Calculated properties

With r²SCAN, we obtain for La4RhAl in F-43m an energy above the convex hull of 7 meV per atom, a cohesive energy of 4.60 eV/atom, a N(EF) of 0.93 per eV per atom, a band-structure Sommerfeld coefficient γ_band of 13.14 mJ/(mol K²) and a D_calc of 6.47 g cm⁻³. Calculations on ScCrC2 in P63/mmc with r²SCAN yield an energy above the convex hull of 1 meV per atom, a cohesive energy of 6.07 eV/atom, a N(EF) of 0.37 per eV per atom, a band-structure Sommerfeld coefficient γ_band of 3.48 mJ/(mol K²) and a D_calc of 4.83 g cm⁻³. With r²SCAN, we obtain for Ni5SnSb in P4/mmm an energy above the convex hull of 61 meV per atom, a cohesive energy of 4.24 eV/atom, a N(EF) of 0.50 per eV per atom, a band-structure Sommerfeld coefficient γ_band of 8.19 mJ/(mol K²), a D_calc of 9.12 g cm⁻³ and a formation energy E_f calculated with spin–orbit coupling (SOC) of -0.087 eV/atom. Calculations on SrPt2AlSi in I-4m2 with r²SCAN yield an energy above the convex hull of 111 meV per atom, a cohesive energy of 5.27 eV/atom, a N(EF) of 0.45 per eV per atom, a band-structure Sommerfeld coefficient γ_band of 5.25 mJ/(mol K²), a D_calc of 9.16 g cm⁻³ and a formation energy E_f calculated with spin–orbit coupling (SOC) of -0.971 eV/atom.